Simulation summary

WAl5 intermetallic [P6322], Mo atom occupying a W lattice site, substitution level 1/6 by LDA (remark: doubtful: it includes the strain energy of another functional's geometry) => substitution energy -0.45 eV
magnesium zirconium arsenide (MgZr2As2) [P4/mbm], Sc atom occupying a Zr lattice site, substitution level 1/12 by HSE06 => substitution energy -0.28 eV
La2CuO4 [Cmce], Ga substituting for Cu, 1 in 4 by r²SCAN => substitution energy -2.26 eV
beta-ZnP2 [P21/c], Bi substituting for P (site 1 of 4), 1 in 32 by r2SCAN-L (remark: doubtful: it includes the strain energy of another functional's geometry) => substitution energy 1.86 eV
FePdNi6 intermetallic [P-6m2], Pt atom occupying a Ni lattice site (site 1 of 2), substitution level 1/18 by HSE06 (remark: doubtful: it includes the strain energy of another functional's geometry) => substitution energy -1.46 eV
LaCuO3 [R-3c], Na substituting for Cu, 1 in 8 by PBEsol => substitution energy 0.13 eV
ruthenium monohydride [Fm-3m], Mn atom occupying a Ru lattice site, substitution level 1/16 by PBEsol => substitution energy -0.41 eV
alpha′-Ag3In [Pm-3m], V substituting for Ag, 1 in 24 by MACE-MPA-0 (machine-learned potential) => substitution energy 1.17 eV
BaSrHfZrO6 [P21], Sc atom occupying a Ba lattice site, substitution level 1/4 by HSE06 (remark: doubtful: it includes the strain energy of another functional's geometry) => substitution energy 1.91 eV
HfIrCuAl [F-43m], Zr substituting for Hf, 1 in 8 by PET-OMAD-S (machine-learned potential) => substitution energy 0.05 eV
lead tin sulfide (PbSnS3) [Pnma], Al atom occupying a Sn lattice site, substitution level 1/8 by vdW-DF-C09 (remark: doubtful: it includes the strain energy of another functional's geometry) => substitution energy -1.14 eV
calcium ruthenium iridium silicide (Ca2RuIr3Si4) [P-4m2], Sr atom occupying a Ca lattice site, substitution level 1/8 by HSE06 => substitution energy 0.46 eV
anti-CdI2-type dititanium oxide, Pb atom occupying a Ti lattice site, substitution level 1/18 by PET-OMAD-S (machine-learned potential) => substitution energy 3.24 eV
Hf3C2Sn [P63/mmc], Cd substituting for Sn, 1 in 6 by PBEsol => substitution energy 0.64 eV
HfTa3C2As2 [P3m1], Pb atom occupying an As lattice site (next to 3 Hf and 3 Ta), substitution level 1/8 by LDA (remark: doubtful: it includes the strain energy of another functional's geometry) => substitution energy 2.74 eV
MgCuVO4 [Cmcm], S substituting for O (4-fold site), 1 in 16 by HSE06 => substitution energy 2.95 eV
Cu3AsSe4 [I-42m], Pd atom occupying an As lattice site, substitution level 1/4 by r²SCAN => substitution energy 0.04 eV
magnesium scandium bismuth oxide (Mg2ScBiO6) [R3], Sb atom occupying a Bi lattice site, substitution level 1/4 by HSE06 (remark: doubtful: it includes the strain energy of another functional's geometry) => substitution energy -2.72 eV
beryllium copper gallium telluride (Be2CuGaTe4) [I-42m], Zn atom occupying a Ga lattice site, substitution level 1/4 by HSE06 (remark: doubtful: it includes the strain energy of another functional's geometry) => substitution energy 0.55 eV
orthorhombic ZnSiN2 [Pna21], Sb substituting for Si, 1 in 8 by LDA (remark: doubtful: it includes the strain energy of another functional's geometry) => substitution energy 6.44 eV
Ti3MoSi4 [Pmmm], W substituting for Mo, 1 in 4 by PBEsol => substitution energy 0.43 eV
palladium nickel germanide (PdNiGe) [P31m], Ga atom occupying a Ge lattice site (next to 6 Ni and 3 Pd), substitution level 1/9 by PET-OMAD-S (machine-learned potential) => substitution energy 0.15 eV
Y3Zr2N4 [P-3m1], W substituting for Zr, 1 in 8 by optB88-vdW (remark: doubtful: it includes the strain energy of another functional's geometry) => substitution energy 3.66 eV
lanthanum iron zinc oxide (La2FeZnO6) [R-3], Ti atom occupying a La lattice site, substitution level 1/8 by HSE06 (remark: doubtful: it includes the strain energy of another functional's geometry) => substitution energy -0.18 eV
indium gallium arsenide (InGa6As7) [Imm2], Be atom occupying a Ga lattice site (site 2 of 3), substitution level 1/12 by PET-OMat-S (machine-learned potential) => substitution energy 0.45 eV
lead zirconium titanium oxide (Pb3Zr2TiO9) [Cm], Bi atom occupying a Pb lattice site (7-fold site), substitution level 1/9 by HSE06 (remark: doubtful: it includes the strain energy of another functional's geometry) => substitution energy 1.75 eV
Y3ScO6 [R-3], Ga substituting for Sc (site 1 of 2), 1 in 4 by r2SCAN+rVV10 => substitution energy 4.43 eV
tantalum niobium molybdenum carbide (TaNbMo2C2) [P3m1], Zr atom occupying a Ta lattice site, substitution level 1/4 by HSE06 => substitution energy 0.00 eV
palladium copper antimonide (PdCu4Sb) [F-43m], Co atom occupying a Cu lattice site, substitution level 1/16 by PBEsol => substitution energy 0.66 eV
calcium palladium silicide (CaPd3Si2) [Imm2], As atom occupying a Si lattice site (site 2 of 2), substitution level 1/12 by r²SCAN => substitution energy 0.49 eV
MgO2 [Pa-3], Re substituting for Mg, 1 in 8 by MACE-MPA-0 (machine-learned potential) => substitution energy 1.68 eV
delta-molybdenum mononitride [P63mc], Sc atom occupying a Mo lattice site (site 1 of 2), substitution level 1/16 by r²SCAN (remark: doubtful: a reported test of magnetic order or of stability may not show what is said of it) => substitution energy -2.35 eV